Computed values

According to r2SCAN+U+rVV10, monoclinic RbSrTiBr6 [Cc, no. 9] has a principal component of the electric field gradient at the rubidium site of 2.67 ×10²¹ V/m², an EFG asymmetry parameter η at the Rb site of 0.08, a size of the Rb NMR quadrupolar coupling C_Q of 8.61 MHz, a highest nuclear quadrupole resonance frequency of rubidium of 4.31 MHz, a principal component of the electric field gradient at the strontium site of 2.57 ×10²¹ V/m² and an EFG asymmetry parameter η at the Sr site of 0.31.

According to PBEsol+DMFT, ZrMnGe [I4/mmm] (+1.5% uniaxial strain along [001]) has a computed band gap of 0.0 eV.

According to PBEsol, CaGe2O5 [P-1] (+1% biaxial strain in the (100) plane) has a lowest optical-branch frequency at the BZ center (negative for an imaginary mode) of 98.53 cm^-1.

At the r2SCAN level, hexagonal MgO [P63/mmc, no. 194] shows a vibrational free energy at 50 K of 74 meV per atom, a vibrational free energy at 100 K of 74 meV per atom, a vibrational free energy at 200 K of 69 meV per atom, a vibrational free energy at 298 K of 59 meV per atom, a vibrational free energy at 600 K of -9 meV per atom and a vibrational free energy at 1000 K of -154 meV per atom.

According to HSE06, hexagonal K3ScSi2O7 [P63/mmc, no. 194] has a computed band gap of 5.2 eV.

At the r2SCAN level, orthorhombic Ta5Ga2As [Fmmm, no. 69] shows a principal component of the electric field gradient at the arsenic site of 11.0 ×10²¹ V/m², an EFG asymmetry parameter η at the As site of 0.56, a size of the As NMR quadrupolar coupling C_Q of 82.9 MHz and a highest nuclear quadrupole resonance frequency of arsenic of 43.6 MHz.

According to PET-OMat-S (machine-learned potential), orthorhombic GaAlP2 [Pmn21, no. 31] has a cell volume per atom of 21 Å^3/atom.

At the r2SCAN level, trigonal Nb10Pb7 [P-31m, no. 162] shows a computed band gap of 0.0 eV.

At the r2SCAN+rVV10 with HSE06 band edges level, potassium on the lanthanum site (K_La) in rhombohedral KLaTe2 [R-3m, no. 166] (remark: further charges may be stable) shows a luminescence band width at room temperature for capture of an electron by the defect with charge -1 of 0.32 eV.

At the r2SCAN level, V2CGe MAX phase shows a lattice parameter a of 3.001 Å, a length of lattice vector c of 12.04 Å, a mass density of 6.596 g/cm^3, an average nearest-neighbor distance of 2.177 Å, a shortest Ge nearest-neighbour distance of 2.604 Å and a longest Ge–neighbour distance in the first coordination sphere of 2.604 Å. As measured, it has a = 3, c = 12.25 Å (MAX phase) and a density of 6.49 g/cm³ (theoretical density from lattice parameters).

According to r2SCAN+U+rVV10, trigonal Mg2MnBr6 [P-31m, no. 162] has an energy above the convex hull of 0.0 meV per atom and a mass density of 4.04 g/cm^3.

At the r2SCAN+rVV10 with HSE06 band edges level, Fm-3m Al(100) on I-42m Cu2CdSnTe4(001) (remark: this method failed a lab check: a barrier's change between two metals on one substrate) shows an electron barrier height of 0.07 eV and a hole barrier height of 0.44 eV.

According to r2SCAN+rVV10, the rhombohedral CsTl3Sn4S6 (10-10) surface [R3, no. 146] (remark: perhaps lowered by a distortion) has a surface energy of 0.2 J m⁻².

At the r2SCAN+rVV10 level, orthorhombic LaTeCl [Pnma, no. 62] shows a stiffness coefficient c11 of 99.3 GPa, a stiffness coefficient c12 of 49.9 GPa, a stiffness coefficient c13 of 39.6 GPa, a stiffness coefficient c22 of 96.6 GPa, a stiffness coefficient c23 of 45.3 GPa and a stiffness coefficient c33 of 93.7 GPa.

According to r2SCAN+rVV10, NH4B5O6(OH)4·2H2O [Aea2] has an energy above the convex hull of 4 meV per atom, a cohesive energy (E_coh) of 4.93 eV per atom and a mass density of 1.65 g/cm^3. Experiment gives NH4B5O6(OH)4·2H2O (Aea2) a density of 1.58 g/cm³ (orthorhombic).

At the r2SCAN+rVV10 level, PbS(110) (Fm-3m) with a Mg2PN3(100) (Cmc21) overlayer shows a W_sep of 0.789 J m⁻², a minimum atom–atom distance between film and substrate of 2.33 Å and an interfacial dipole shift of -0.896 eV.

At the HSE06 level, the cadmium vacancy (V_Cd) in monoclinic Ba2Cu2Cd2S5 [C2/m, no. 12] (remark: further charges may be stable) shows an acceptor ionization energy (0/−) of 0.40 eV, a trap depth E_c − E_t (0/−) of 1.79 eV, a trap level E_t − E_v (−/2−) of 0.44 eV and a trap depth E_c − E_t (−/2−) of 1.75 eV.

At the HSE06+SOC level, electrons in trigonal SiC [P3m1, no. 156] shows a thermoelectric power (TEP) at room temperature with doping of 1e+18 per cubic centimetre of -473 uV/K, a thermoelectric power (TEP) at room temperature with doping of 1e+19 per cubic centimetre of -279 uV/K, a thermoelectric power (TEP) at room temperature with doping of 1e+20 per cubic centimetre of -111 uV/K and a thermoelectric power (TEP) at room temperature with doping of 1e+21 per cubic centimetre of -24 uV/K.

According to r2SCAN, tetragonal V3FeRu2 [P4/mmm, no. 123] has a R at λ = 450 nm of 63 %, a R at λ = 550 nm of 57 %, a R at λ = 633 nm of 57 % and a R at λ = 650 nm of 57 %.

At the r2SCAN level, orthorhombic YbAuSn [Imm2, no. 44] shows a wavelength of the dip in R(λ) of 600 nm and a R at the reflectance dip of 52 %.

At the rSCAN level, AlAg [P-3m1] (4 + 4 superlattice) shows a computed band gap of 0.0 eV.

At the r2SCAN level, monoclinic Rh4Sn3Te [Pm, no. 6] shows an interband imaginary permittivity ε″ at 3 eV of 15 and an interband imaginary permittivity ε″ at 5 eV of 11.

According to r2SCAN, Zr3CuO [Cmcm] has a superconducting energy gap of 0.68 meV, a superconducting gap spread of 52 %, a superconducting London penetration depth of 85 nm, a ξ of 50 nm, an electronic heat capacity coefficient renormalised by electron-phonon coupling of 15 mJ/(K² mol of formula units) and a DOS at E_F summed over both spin channels of 0.74 per eV per atom.

According to r2SCAN-L, tetragonal CsRbNbCl4Br2 [I-4m2, no. 119] (+3% uniaxial strain along [001]) has a D(E) averaged from about 0.2 eV below to about 0.2 eV above E_F of 1.271 states/eV per atom.